First-principles data

Calculations on Ba2 Ir1 Si1 in R3m with r2SCAN+rVV10 yield a G-modulus of 6.3 GPa, an elastic modulus (E) of 17.5 GPa, a Poisson's coefficient ν of 0.39, a mass per unit volume of 5.96 g/cm^3, a bulk modulus of 23.1 GPa and an A_U of 31.